{"compound": "NbWO5", "space_group": "Amm2", "method": "DFT-PBEsol", "unit cell volume [Å³]": 187.1, "number of formula units Z": 2}
{"compound": "InGa2AlO6", "space_group": "Cm", "method": "SevenNet-0 (machine-learned potential)", "cell volume [Å³]": 232.2, "number of formula units Z": 2}
{"compound": "CaBi2MnO6", "space_group": "R3", "method": "r²SCAN+U", "volume of the unit cell (hexagonal axes) [Å³]": 402.6, "number of atoms in the cell": 30}
{"compound": "TaNb2W3", "space_group": "Amm2", "method": "PET-OMAD-S (machine-learned potential)", "conventional cell volume [Å³]": 198.8, "number of atoms in the cell": 12}